Compound & Symmetry & Theory & Conventional cell volume [Å³] & Number of formula units Z \\
\hline
orthorhombic ZrPbS3Se & Cmc2_1 & rVV10 & 613.3 & 4 \\